DFT results

Ga3AlP4 in P3m1, In substituting for Al (site 1 of 2), 1 in 6 by B1WC -> computed largest energy gap near the Fermi level 2.281 eV, computed occupied-unoccupied gap 2.281 eV
chalcopyrite silver aluminum selenide in I-42d, tetragonal by r2SCAN -> shear modulus of elasticity 17.6 GPa, elastic modulus 48.1 GPa, ν 0.36, calculated density 4.94 g/cc, K 58.9 GPa, universal anisotropy index A^U 0.64 [observed: density = 5.07 g/cm³ (chalcopyrite, X-ray)]
LaGaOS2 in Pbcm, orthorhombic, Mg on the La site (Mg_La) by DD-RSH-CAM -> (+1/-1) charge transition level above the VBM 1.11 eV, (+1/-1) charge transition level below the CBM 2.32 eV
titanium dioxide(B), O vacancy (V_O), 4i, frac. coords. 0.13 0 0.5, growth conditions minimizing the defect's E_form by r²SCAN with HSE06 band edges (remark: further charges may be stable) -> defect formation energy at the valence band maximum (q = +2) -5.96 eV, defect formation energy at the valence band maximum (q = +1) -1.99 eV
La2Pd2O5(110)/MgAl2O4(111) interface by r²SCAN+rVV10 -> W_sep 2.84 J/m², shortest interfacial contact distance 1.87 Å, interfacial dipole -0.728 eV
Pd2Ga on GaN(000-1) by r²SCAN with HSE06 band edges (remark: this method failed its lab check) -> φ_Bn 1.90 eV, φ_Bp 1.26 eV
Mg2CoRhAs2 in Ibam by r2SCAN -> stiffness coefficient c11 151 GPa, stiffness coefficient c12 74.3 GPa, stiffness coefficient c13 55.9 GPa, stiffness coefficient c22 184 GPa, stiffness coefficient c23 62.7 GPa, stiffness coefficient c33 192 GPa
Cu4Zn3 in Immm, orthorhombic, at a pressure of 7.5 GPa by PET-OMAD-S (machine-learned potential) -> volume 11.5 Å3/atom
GeSi2O6 in C2/c, monoclinic, Al on the Ge site (Al_Ge) by r²SCAN with HSE06 band edges (remark: further charges may be stable) -> number of unpaired electrons (q = 0) 1, number of unpaired electrons (q = -1) 0.00
TlHSO4 in P2_1/c, monoclinic by r²SCAN+rVV10 -> number of electrons in occupied 6s states per Tl atom 1.9, occupied Tl 6s band center relative to the valence band maximum -1.79 eV, number of electrons in occupied 6p states per Tl atom 0.5, occupied Tl 6p band center relative to the valence band maximum -3.84 eV, number of electrons in occupied 1s states per H atom 0.4, occupied H 1s band center relative to the valence band maximum -8.45 eV
Cd4ZnTe5 in R3m, rhombohedral by r²SCAN+rVV10 -> shear modulus of elasticity 15 GPa, elastic modulus 40 GPa
Rb7Au5O2 in Immm by r2SCAN (remark: without LO-TO splitting) -> maximum zone-center phonon frequency (no LO-TO splitting) 576 cm⁻¹
Hf2ZnN in R-3m, rhombohedral by r2SCAN -> DOS at the Fermi level (SOC included) 0.33 per eV per atom, cohesive energy E_c including the spin-orbit interaction 5.62 eV atom⁻¹
Y4TiO4Se4 in C2/m, monoclinic, (001) surface plane, Se termination above Ti, from the bulk band edges by HSE06 -> E_vac − E_CBM 5.23 eV
ZrTc4Ge2 in Cmmm, orthorhombic, (010) surface plane by r2SCAN -> r2SCAN energy change on adsorption of N2 without dissociation -0.67 eV
amorphous Si54Al26La14B6 oxynitride with 45% N by r²SCAN+rVV10 (remark: a learned potential made the glass) -> mean Born charge of Al 2.75 e, mean Born charge of B 2.01 e, mean Born charge of La 3.97 e, mean Born charge of N -2.31 e, mean Born charge of O -2.00 e, mean Born charge of Si 3.17 e
ScTaNi2Al2 in Cmc2_1, orthorhombic by r2SCAN -> shear modulus of elasticity 84 GPa, elastic modulus 213 GPa
3R-copper aluminum oxide, partner: Au(111), face: (0 0 1) by r²SCAN+rVV10 -> interfacial adhesion work W_adh with Au(111) at the r²SCAN+rVV10 level 2.74 J/m², wetting ratio W_ad/2γ with Au(111) (r²SCAN+rVV10) 1.15, r2SCAN+rVV10 interfacial energy with Au(111) 1.15 J/m²
tin sesquioxide in R-3, rhombohedral, temperature: 300, carriers: holes, doping: 19 by r²SCAN's bands with HSE06's correction to the gap (with spin-orbit coupling) -> computed band gap with SOC 3.21 eV
24R-silicon carbide in R3m, rhombohedral by r2SCAN -> bulk modulus K 228 GPa [observed: SiC (phase not stated): bulk modulus = 221 GPa]
Ca2InMoO6 in P2_1/c, monoclinic by r²SCAN+U -> antiferromagnetic transition temperature 8.3 K, mean-field ordering temperature 11 K, Weiss temperature 0.30 K, magnon bandwidth W 7.3 meV, max. magnon speed 2.2 km/s, lowest spin-wave speed c_min 1.3 km/s
Ag3PdF7 in Cm by r2SCAN -> stiffness coefficient c46 -5.3 GPa
Cu2In2TeS3 in C2, Sn on In's site by r²SCAN with HSE06 band edges -> (+1/0) charge transition level above the VBM 0.85 eV, (+1/0) charge transition level below the CBM 0.19 eV, (0/-1) charge transition level above the VBM 0.99 eV, (0/-1) charge transition level below the CBM 0.05 eV
Sc2CoAg in P4/mmm, tetragonal by r²SCAN + spin-orbit coupling -> μ_orb of Co (spins ∥ c) 0.044 Bohr magnetons, orbital contribution to the Co magnetic moment with spins oriented along the a axis 0.047 Bohr magnetons
Ta3Te2Se4 in Cm by HSE06+D3(BJ) -> computed band-gap energy 0.00 eV
SrAlSi in P-6m2, hexagonal by r2SCAN -> Sr-projected ⟨ω_ph⟩ 110 cm⁻¹, Al-projected ⟨ω_ph⟩ 242 cm⁻¹, Si-projected ⟨ω_ph⟩ 244 cm⁻¹
Ag3BiS4 in I-42m by PET-OMAD-S (machine-learned potential) -> lowest Γ-point phonon frequency excluding acoustic modes (imaginary reported as negative) 35.81 cm⁻¹
C20H6F8N6O6 in P-1 by r²SCAN+rVV10 -> bulk modulus K 14 GPa
Cs2MnTe2 in Ibam, orthorhombic by r2SCAN -> bulk modulus K 16 GPa
SrIrF6 in P-1, triclinic by r2SCAN -> B/G ratio 1.92, longitudinal sound velocity 3.74 km/s, S-wave velocity V_S 2.07 km/s, average elastic wave velocity v_m 2.31 km/s, Θ_D 293 K, theoretical minimum κ_L 0.80 W/(m K)
NaLi4I5 in I4/mmm, tetragonal by r²SCAN+rVV10 -> average Bader volume of Na 9.3 Å³, average Bader volume of Li 4.3 Å³, average Bader volume of I 50.5 Å³
Y5Ru2Au in I4/mcm, tetragonal by r2SCAN -> spectral width of the indefinite-permittivity range 0.00 eV, average interband contribution to Im(ε) in the 800–2500 nm range 40